Computed values

TaHfCAs [P-3m1, #164] was studied in r2SCAN meta-GGA, where its occupation n_4p per As atom equals 3.7 and its EF-referenced center of mass of the occupied As 4p partial DOS equals -3.95 eV.

Within r2SCAN+U, SnScFe2O6 [P1, #1] is found to have an occupation n_3d per Fe atom of 5.9, a centre of gravity of the occupied Fe 3d states with respect to the top of the valence band of -5.05 eV, an occupation n_3d per Sc atom of 1.2, a centre of gravity of the occupied Sc 3d states with respect to the top of the valence band of -4.47 eV, an occupation n_5s per Sn atom of 0.6 and a centre of gravity of the occupied Sn 5s states with respect to the top of the valence band of -7.93 eV.

Pd4TiZr2Sb4 [I-42m, #121] was studied in r2SCAN meta-GGA, where its occupation n_5s per Sb atom equals 1.6, its centre of gravity of the occupied Sb 5s states with respect to the top of the valence band equals -9.71 eV, its occupation n_5p per Sb atom equals 3.7 and its centre of gravity of the occupied Sb 5p states with respect to the top of the valence band equals -2.99 eV.

In12Ga3Sn [Pmmm] was studied in r2SCAN meta-GGA, where its occupation n_4p per Ga atom equals 1.7, its EF-referenced center of mass of the occupied Ga 4p partial DOS equals -3.43 eV, its occupation n_5s per Sn atom equals 1.6, its EF-referenced center of mass of the occupied Sn 5s partial DOS equals -6.49 eV, its occupation n_5p per Sn atom equals 2.3 and its EF-referenced center of mass of the occupied Sn 5p partial DOS equals -3.03 eV.